Calculated properties

Task: estimate the AM05 result for CsVSe2 [#15] (no spin) (remark: doubtful: it includes the strain energy of another functional's geometry).
Answer: energy relative to the ferromagnetically initialized configuration 12.23 meV per V atom